Computed values

Rb2LiSrCl5 [Cmc21] was studied in DFT-HSE06, where its computed least direct gap equals 6.48 eV and its computed band gap with spin-orbit coupling equals 6.45 eV.
Pb2CeCrO6 [P21/c] was studied in DFT-HSE06, where its computed least direct gap equals 1.31 eV and its computed band gap with spin-orbit coupling equals 1.16 eV.
Bi<sub>3</sub>InSn<sub>2</sub>Se<sub>8</sub> [C2/m] was studied in DFT-HSE06, where its computed least direct gap equals 0.74 eV, its computed band gap with spin-orbit coupling equals 0.09 eV and its computed least direct gap with spin-orbit coupling equals 0.17 eV.
NaMgMnCl<sub>6</sub> [C2/c] was studied in r2SCAN+U, where its computed least direct gap equals 0.77 eV.
ZnInGaO<sub>4</sub> (indium gallium zinc oxide) [P2<sub>1</sub>/m] was studied in DFT-HSE06, where its computed least direct gap equals 3.21 eV, its density equals 6.34 g/cm³ and its energy above competing phases equals 16 meV/atom. As measured, ZnInGaO4 (R-3m) has a band gap of 3.5 eV (single crystal) and a density of 6.1 g/cm³ (single crystal, epitaxial film, X-ray reflectivity).
WO<sub>3</sub> (tungsten trioxide) [P6] was studied in DFT-HSE06, where its computed least direct gap equals 3.96 eV, its density equals 6.76 g/cm³ and its energy above competing phases equals 12 meV/atom. When WO3 (P21/c) is measured, the smallest direct gap is 3.5 eV (direct optical gap, photoelectrochemical). When WO3 (monoclinic, P21/c) is measured, the density is 7.2 g/cm³.
Cu2HgGeSeS3 [Cm] was studied in DFT-r2SCAN, where its computed least direct gap equals 0.24 eV and its computed band gap with spin-orbit coupling equals 0.22 eV.
Within HSE06+D3, PtWCl<sub>6</sub> [C2/m] is found to have a computed least direct gap of 1.38 eV and a density of 5.16 g/cm³.